Calculated properties

[DFT (r2SCAN)] In₆AsO₁₂ [R-3]: bulk modulus = 131 GPa
[DFT (r2SCAN)] Cs₂KScF₆ [Fm-3m]: bulk modulus = 38.0 GPa